Computed values

[r2SCAN+rVV10] Au5 Br1 F36 Ru1 Sb5 in P-1: unit cell volume = 718.6 Å³, number of formula units Z = 1
[r2SCAN] Ta2WMo in P4mm: cell volume = 67.08 Å³, number of formula units Z = 1, volume per atom = 16.77 Å³
[r2SCAN+rVV10] Ge1 In2 N4 Zn1 in Pc: unit cell volume (16 atoms) = 212.2 Å³
[HSE06] Al5 Co1 Ni4 in P4/mmm: cell volume V (Z = 1) = 116.3 Å³
[PET-MAD-S 1.6+D3(BJ) (machine-learned potential)] Au1 F6 Rb1 in R-3: volume of the conventional unit cell (hexagonal axes) = 368.5 Å³, number of atoms in the cell = 24
[HSE06] Au1 Ca2 Pd1 in Fm-3m: volume of the unit cell (Z = 4) = 374.7 Å³
[r2SCAN+D3(BJ)] N2 Nb1 O1 Y1 in Pmc21: unit cell volume (Z = 2) = 129.1 Å³
[GFN1-xTB (tight binding)] zinc-blende AlAs in F-43m: unit cell volume = 173.6 Å³, number of atoms in the cell = 8
[r2SCAN] Sr3Al2HfO8 in P-3m1: unit-cell volume (Z = 1) = 193.6 Å³, volume per atom = 13.83 Å³
[PET-OMAD-S (machine-learned potential)] Ge1 N8 Si5 in F-43m: unit cell volume = 477.9 Å³, number of atoms in the cell = 56
[r2SCAN] A15 V3Pd in Pm-3n: volume of the unit cell = 110.6 Å³, number of atoms in the cell = 8
[PBEsol] N1 Zr1 in P63/mmc: volume of the unit cell = 47.20 Å³, number of formula units Z = 2, volume per atom = 11.80 Å³
[r2SCAN] As2 Li1 Pd1 Sr2 in Amm2: volume of the conventional unit cell (12 atoms) = 283.5 Å³
[r2SCAN] Be1 Co3 Si4 in R-3m: cell volume (hexagonal axes) = 276.2 Å³, number of formula units Z = 3
[r2SCAN] Rh3 Si1 Ta1 in Cmmm: cell volume V (Z = 4) = 281.8 Å³
[r2SCAN+rVV10] Br1 Cl5 Cs2 Os1 in I4mm: unit cell volume (Z = 2) = 532.8 Å³
[r2SCAN] BaLaCu2O6 in P4/mmm: unit-cell volume = 117.5 Å³, number of atoms in the cell = 10, volume per atom = 11.75 Å³
[MACE-MPA-0 (machine-learned potential)] Cd1 Ni3 Si2 Ti3 in Amm2: cell volume V = 253.2 Å³, number of atoms in the cell = 18, volume per atom = 14.07 Å³
[PET-MAD-S 1.6 (machine-learned potential)] Ge1 Mo1 Si5 Ti2 in C2: unit cell volume (Z = 2) = 249.8 Å³
[r2SCAN] TlO(OH) in Pnma: cell volume (16 atoms) = 188.6 Å³
[r2SCAN] filled skutterudite LaFe4As12: conventional cell volume (Z = 2) = 573.2 Å³, volume per atom = 16.86 Å³
[r2SCAN] In1 Pd5 Sr12 in Immm: cell volume V = 1259 Å³, number of formula units Z = 2
[r2SCAN] Ir1 Pd2 Sn3 Y3 in P-62m: volume of the conventional unit cell = 194.0 Å³, number of atoms in the cell = 9
[r2SCAN] Ag2 Li1 in P-3m1: unit cell volume (Z = 1) = 49.53 Å³